Computed values

CuGa3P2Se2 [P-4m2] by full matrix elements in PBEsol, on HSE06's bands -> electron mobility μe (full matrix elements) 1800 cm²/Vs